Computed values

At the r2SCAN+DMFT at 600 K with a fixed double counting, paramagnetic level, Mn3AlC (Pm-3m) (double counting: fixed, bands: r2scan, kelvin: 600) shows a band gap of the paramagnetic state from DMFT of 0.0 eV and a largest equal-time local moment ⟨m_z²⟩^(1/2) from dynamical mean-field theory (DMFT) of 2.48 μ_B.
According to r2SCAN+DMFT at 600 K with a fixed double counting, paramagnetic, Nb3Te (Pm-3n) has a band gap of the paramagnetic state from DMFT of 0.0 eV, a DMFT mass enhancement of 1.08, a Sommerfeld constant per formula unit calculated within DMFT of 5.5 mJ/(mol K²), a largest equal-time local moment ⟨m_z²⟩^(1/2) from dynamical mean-field theory (DMFT) of 1.72 μ_B and a largest PM-state long-lived site magnetic moment along one axis calculated with DMFT of 0.10 μ_B. Measurements on Nb3Te (Pm-3n) find a band gap of 0 eV (A15, a metal, no gap).
At the PBEsol+DMFT at 600 K with a fixed double counting, paramagnetic level, TaFeSi (tantalum iron silicide) (Pnma, #62) shows a band gap of the paramagnetic state from DMFT of 0.0 eV, a DMFT mass enhancement of 2.14, a Sommerfeld constant per formula unit calculated within DMFT of 21.3 mJ/(mol K²), a largest equal-time local moment ⟨m_z²⟩^(1/2) from dynamical mean-field theory (DMFT) of 1.90 μ_B and a largest PM-state long-lived site magnetic moment along one axis calculated with DMFT of 0.92 μ_B.
According to PBEsol+DMFT at 600 K with a fixed double counting, paramagnetic, Ti3VFe4Sb4 (I-42m) has a band gap of the paramagnetic state from DMFT of 0.0 eV, a DMFT mass enhancement of 1.85, a Sommerfeld constant per formula unit calculated within DMFT of 95.1 mJ/(mol K²), a largest equal-time local moment ⟨m_z²⟩^(1/2) from dynamical mean-field theory (DMFT) of 1.91 μ_B and a largest PM-state long-lived site magnetic moment along one axis calculated with DMFT of 0.80 μ_B.